Computed values

## InAl3P4 (P-43m), Al 2p3/2 core level
hybrid DFT (HSE06) results
binding energy from the valence band top: 72.46 eV

## Ba4In6O13 (Iba2), In 3d5/2 core electrons
hybrid DFT (HSE06) results
binding energy from the valence band top: 440.53 eV

## TlAgTeO3 (Iba2), Ag 3d core electrons, reference: silver, in space group 225
DFT (r2SCAN) results
binding energy from the valence band top: 366.53 eV
binding energy shift: -1.77 eV
initial state part of the shift: -3.18 eV
screening part of the shift: 1.41 eV

## Ge3Sb2O9 (P6_3/m), Ge 3d5/2 core electrons
hybrid DFT (HSE06) results
binding energy from the valence band top: 29.61 eV